Simulation summary

- AuAg2Na3C6 (C2/m): DFT-PBEsol bulk modulus K 45 GPa
- TaZr2B6 (P6/mmm): DFT-PBEsol bulk modulus K 272 GPa
- forsterite (Mg2SiO4) (Pnma): r²SCAN+rVV10 bulk modulus K 135 GPa; vs measured: bulk modulus 125 GPa (forsterite, 300 K)
- ordered In0.5Ga0.5S (C2/c): PET-OMat-S+D3(BJ) (machine-learned potential) bulk modulus K 24 GPa
- Mn4NbHf (F-43m): DFT-r2SCAN bulk modulus K 89 GPa
- TiTa2Si3C6 (P3m1): DFT-PBEsol bulk modulus K 205 GPa
- Ti5HfN6 (C2/m): DFT-r2SCAN bulk modulus K 287 GPa
- MoHg2O4 (P2/c): DFT-r2SCAN bulk modulus K 33 GPa